compound	symmetry	case	method	remark	result
UBrClF	R3m	-	r²SCAN+rVV10	-	formation energy relative to the convex hull 19 meV atom⁻¹; cohesive energy (E_coh) 5.12 eV/atom; density ρ 6.23 g/cm³; SOC-corrected formation energy -2.652 eV/atom
lanthanum zirconium oxide (110) surface	C2/m	top layer O, then O and La	r²SCAN	-	change in distance of the outermost O atoms from the slab midplane on relaxation -0.19 Å
Cr3C(001) [Pnma] on a Ba2ZnAs2(110) [Ibam] substrate	-	-	r²SCAN+rVV10 with HSE06 band edges	this method failed a lab check: a barrier's change between two metals on one substrate	n-type barrier height 0.649 eV; p-type barrier height 0.467 eV
LaCuNb2O7Br	P4/mmm	-	r²SCAN	-	net spin moment 0.00 μB per atom